DFT results

* C2Mo3N2Ti [P-3m1, trigonal], O at the C position (OC), 25% O doping: LAK electronic density of states near the Fermi level (within about 0.4 eV) 0.389 states/eV per atom
* Mn8SiZr3 [P3m1, trigonal], magnetic ordering: ferromagnetic: GGA-PBEsol electronic density of states near the Fermi level (within about 0.4 eV) 1.214 states/eV per atom, spin polarization near the Fermi level 1.55 %, highest spin magnetic moment among all atomic sites 0.668 μ_B
* Pt2Se8SnTa [P2/m, monoclinic]: r2SCAN+rVV10 electronic density of states near the Fermi level (within about 0.4 eV) 0.436 states/eV per atom
* ordered Hf0.5Ti0.5NbCN [P3m1, trigonal], 1/1 superlattice: GGA-PBE electronic density of states near the Fermi level (within about 0.4 eV) 0.264 states/eV per atom